Compound, Space group, Theory, Result
CoFeAlO₄, P4₁, r²SCAN+U, energy of formation -2.2 eV per atom
Zr₂Cr₂Ge₂C, C2/m, r2SCAN, mean Bader charge (Zr) 1.65 e; mean Bader charge (Cr) 0.54 e; mean Bader charge (Ge) -1.24 e; mean Bader charge (C) -1.91 e